Simulation summary

- MgZrSe3 (P63/mmc): r²SCAN+rVV10 theoretical band gap 0.42 eV